Computed values

hexagonal BaAs2O6 [No. 193] was studied in r²SCAN, where its K/μ equals 2.10, its longitudinal wave speed cL equals 6.10 km/s, its speed of sound (transverse waves) equals 3.29 km/s, its average sound speed v_avg equals 3.68 km/s, its Debye temp. equals 459 K and its κ_min equals 1.2 W/(m K). Within r²SCAN, SrLaB12 [P4/mmm] (remark: metallic, and in good metals electrons carry most of the heat) is found to have a K/μ of 1.27, a longitudinal wave speed cL of 9.16 km/s, a speed of sound (transverse waves) of 5.67 km/s, an average sound speed v_avg of 6.26 km/s, a Debye temp. of 855 K and a κ_min of 2.4 W/(m K). Within r²SCAN+rVV10, orthorhombic chromium trioxide [No. 40] is found to have a K/μ of 2.27, a longitudinal wave speed cL of 3.46 km/s, a speed of sound (transverse waves) of 1.82 km/s, an average sound speed v_avg of 2.04 km/s, a Debye temp. of 254 K and a κ_min of 0.69 W/(m K). Within r²SCAN, La2PtSi [Amm2] (remark: metallic, and in good metals electrons carry most of the heat) is found to have a K/μ of 2.91, a longitudinal wave speed cL of 3.60 km/s, a speed of sound (transverse waves) of 1.75 km/s, an average sound speed v_avg of 1.96 km/s, a Debye temp. of 197 K and a κ_min of 0.45 W/(m K). Within r²SCAN+rVV10, tetragonal Ba4LaS5 [No. 87] (remark: metallic, and in good metals electrons carry most of the heat) is found to have a K/μ of 1.79, a longitudinal wave speed cL of 4.49 km/s, a speed of sound (transverse waves) of 2.54 km/s, an average sound speed v_avg of 2.82 km/s, a Debye temp. of 268 K and a κ_min of 0.54 W/(m K). La2MnVS6 [P21/c] was studied in r²SCAN, where its K/μ equals 2.57, its longitudinal wave speed cL equals 5.13 km/s, its speed of sound (transverse waves) equals 2.60 km/s, its average sound speed v_avg equals 2.91 km/s, its Debye temp. equals 314 K and its κ_min equals 0.75 W/(m K). Cr2FeIrN [Pmm2] was studied in r²SCAN (remark: metallic, and in good metals electrons carry most of the heat), where its K/μ equals 1.74, its longitudinal wave speed cL equals 5.69 km/s, its speed of sound (transverse waves) equals 3.24 km/s, its average sound speed v_avg equals 3.60 km/s, its Debye temp. equals 472 K and its κ_min equals 1.3 W/(m K). Within r²SCAN+U, monoclinic FeV2O6 [No. 15] is found to have a K/μ of 3.53, a longitudinal wave speed cL of 5.01 km/s, a speed of sound (transverse waves) of 2.27 km/s, an average sound speed v_avg of 2.56 km/s, a Debye temp. of 319 K and a κ_min of 0.93 W/(m K).